First-principles data

Formula & Space group & System & Theory & Remark & Dissolution energy at saturation [eV] & Relaxation volume ΔV_rel [Å³ per solute atom] \\
\hline
Re3As7 & Im-3m & dilute In solute & DFT-r2SCAN & it replaces As & 0.01 & 1.8 \\
tetragonal diplatinum silicide & - & isolated Sn impurity & DFT-r2SCAN & it replaces Si & 0.74 & 11.3 \\
CrNb4S8 & P63/mmc & dilute Cu solute & DFT-r2SCAN & it replaces Cr & 0.22 & 2.6 \\